RbTmSnI6 (P312)
functional: r2SCAN+rVV10 shifted to the HSE06 gap
refractive index at 589 nm (E ⊥ c): 2.26
refractive index along the c axis at 589 nm: 2.15